DFT results

crystal & space group & method & result \\
\hline
Sn2GeC9 & P3m1 & r²SCAN & unit-cell volume 116.5 Å³; number of formula units Z 1 \\
B6Rh12Zn & Im-3, cubic & r²SCAN & cell volume 434.3 Å³; number of formula units Z 2 \\
BY & R-3m, rhombohedral & r²SCAN & cell volume (hexagonal axes, Z = 6) 207.0 Å³ \\
Ge2Si17 & Imma, orthorhombic & HSE & cell volume V 1550 Å³; number of formula units Z 4 \\
Al4Ge2La3 & C2/m, monoclinic & GGA-PBEsol & unit cell volume (18 atoms) 421.3 Å³ \\
AlGaSe2Zr6 & Amm2, orthorhombic & GGA-PBEsol & volume of the conventional unit cell 414.0 Å³; number of formula units Z 2 \\
PdSn2 & I4/mcm, tetragonal & MS1 & unit-cell volume 247.0 Å³; number of atoms in the cell 12 \\
GeRuSc2 & F-43m, cubic & HSE & cell volume V (16 atoms) 261.3 Å³ \\
AsNbPTa & Pmm2, orthorhombic & PET-OMAD-S (machine-learned potential) & unit cell volume (8 atoms) 130.6 Å³ \\
Li4CaW3O12 & P2/c & r²SCAN & unit cell volume 440.8 Å³; number of formula units Z 2 \\
O6SbSn2V & Amm2, orthorhombic & PET-OMat-S (machine-learned potential) & cell volume 359.9 Å³; number of formula units Z 2 \\
Bi3BrLa5 & P6_3/mcm, hexagonal & r²SCAN & cell volume 574.0 Å³; number of atoms in the cell 18 \\